First-principles data

| Compound | Space group | Case | Method | Remark | Result |
|---|---|---|---|---|---|
| Rb2(N3)I | P4/mbm | - | r2SCAN+rVV10 | - | volume 25.5 Å³ per atom |
| Y2Cu2S5 | P4_2/m | - | HSEsol | - | volume 19.5 Å³ per atom |
| PZT 40/60 | Pmm2 | - | r2SCAN meta-GGA | - | volume 13.7 Å³ per atom |
| KMo2O2Cl7 | C2/c | - | r2SCAN+U+rVV10 | - | shear modulus 5.5 GPa; Young's modulus 14.7 GPa; Poisson ratio 0.33; density 2.84 g/cm³; hydrostatic bulk modulus 13.8 GPa; universal anisotropy index 1.2 |
| Cu2CdGeTeSe3 | Cm | Co on Cu's site | r2SCAN+rVV10 with HSE06 band edges | further charges may be stable | zero phonon line (hole capture at charge 0) 0.55 eV; relaxation energy (hole capture at charge 0) 0.16 eV; mean phonon energy (hole capture at charge 0) 15 meV; lower bound on the Huang Rhys factor (hole capture at charge 0) 10.7; classical barrier to nonradiative capture (hole capture at charge 0) 0.23 eV; emission peak if radiative (hole capture at charge 0) 0.39 eV |
| NiSn(PO4)2 | P2_1/m | - | r2SCAN+U shifted to the HSE06 gap | - | refractive index at 589 nm (along b) 1.73; refractive index at 589 nm (at 31° from a) 1.74; refractive index at 589 nm (at 31° from c) 1.76 |
| CaLa2Cu | P4/mmm | - | DFT (PBEsol) | - | density of states within about 0.2 eV of the Fermi level 1.300 states/eV per atom; shear modulus (Hill average) 14.76 GPa; Young's modulus (Hill average) 38.21 GPa; elastic constant C11 58.48 GPa; elastic constant C12 25.73 GPa; elastic constant C13 20.43 GPa |
| BaCo3O6 | C2/m | at a temperature of 300 K | r2SCAN+U | - | frequency below which heat is carried in 100 nm grains (50%) 217 cm-1; frequency below which heat is carried in 100 nm grains (90%) 362 cm-1 |
| TiV2MoO10 | P4/n | - | r2SCAN+rVV10 | - | density 3.88 g/cm³; energy above competing phases 40 meV/atom; cohesive energy 6.06 eV/atom |
| gallium orthoniobate | I-4 | electrons | r2SCAN + SOC | - | Seebeck coefficient at 600 K (doping 1e+18 per cm³) -739 μV/K; Seebeck coefficient at 600 K (doping 1e+19 per cm³) -541 μV/K; Seebeck coefficient at 600 K (doping 1e+20 per cm³) -346 μV/K; Seebeck coefficient at 600 K (doping 1e+21 per cm³) -169 μV/K |
| In6PSb5 | C222 | at 2 gigapascals | HSE06 hybrid DFT | - | calculated smallest direct gap 0.574 eV |
| CoBiSb | Pmn2_1 | - | r2SCAN meta-GGA | metallic, and in good metals electrons carry most of the heat | bulk over shear modulus 1.77; longitudinal sound speed 4.08 km/s; transverse sound speed 2.32 km/s; mean sound speed 2.58 km/s; Debye temperature 276 K; minimum lattice thermal conductivity 0.63 W/(m K) |
| ScHf3S6 | C2/m | (0 0 1) surface plane, terminated by half a plane of Hf over 3 S | r2SCAN meta-GGA | - | work function 3.48 eV |
| mullite-type Bi2Al4O9 | - | oxygen-site nitrogen, at (0.14, 0.07, 0), Wyckoff 4g, synthesis conditions most conducive to this defect | r2SCAN with HSE06 band edges | further charges may be stable | formation energy with Fermi level in mid gap 3.53 eV |
| Rb3Sm2AcTe6 | C2/m | - | r2SCAN+rVV10 | 4f levels left out | energy above hull 7 meV/atom; density 5.41 g/cm³; formation energy with spin-orbit coupling -1.676 eV/atom |
| Hf2RuPdBi2 | I-42d | - | r2SCAN meta-GGA | - | distance to the next valence band 0.00 eV |
| Ti2N on GaSb(001) | - | - | r2SCAN with HSE06 band edges | this method failed its lab check | electron barrier 0.36 eV; hole barrier 0.17 eV |
| ZrFeNiSi2 | I-4m2 | - | HSE12s | - | density of states within about 0.4 eV of the Fermi level 0.298 states/eV per atom |
| Ca2Pd4ZnSn3 | P-4m2 | - | r2SCAN meta-GGA | metallic, and in good metals electrons carry most of the heat | bulk over shear modulus 7.31; longitudinal sound speed 3.73 km/s; transverse sound speed 1.27 km/s; mean sound speed 1.44 km/s; Debye temperature 154 K; minimum lattice thermal conductivity 0.45 W/(m K) |
| Al3NO3 | R-3m | - | r2SCAN meta-GGA | - | formation energy -2.77 eV per atom |
| GaSiSe | R-3m | - | r2SCAN+rVV10 and r2SCAN | - | strongest infrared line 206 cm-1; strongest infrared line's intensity 296 km/mol; total infrared intensity 333 km/mol; highest polar longitudinal frequency 346 cm-1 |
| HfZrMo4 | F-43m | - | r2SCAN meta-GGA | - | formation energy -0.15 eV per atom |
| Hf2NbSb | P4/mmm | (1 0 1) surface plane, terminated by half a plane of Nb over Hf | r2SCAN meta-GGA | - | work function 3.44 eV |
| C6H16ClN | P31c | at 1.5 gigapascals | TM | - | calculated smallest direct gap 6.287 eV |